Simulation summary

Compound; Space group; System; Theory; Remark; Mean electron mass [electron masses]
Mg2(SO3)(SO4); P-1; -; r2SCAN meta-GGA; -; 1.30
TlCuNpTe3 (thallium copper neptunium telluride); Cmcm, orthorhombic; -; r2SCAN+rVV10; -; 3.00
TlHgVO5 (thallium mercury vanadium oxide); C2/c, monoclinic; -; r2SCAN meta-GGA; -; 0.84
Li2ScPuO6 (lithium scandium plutonium oxide); R3, rhombohedral; -; r2SCAN meta-GGA; -; 12.00
CBr3F; Pnma, orthorhombic; at 4.5 GPa; r2SCAN+D3(BJ); doubtful; 2.83
NiTc2O8; C2/m; -; r2SCAN+U+rVV10; -; 4.60
Rb3SrNi2F9 (rubidium strontium nickel fluoride); P-3m1, trigonal; -; r2SCAN+U; -; 22.00
Cs6H5I; C2/m, monoclinic; -; r2SCAN+rVV10; -; 1.40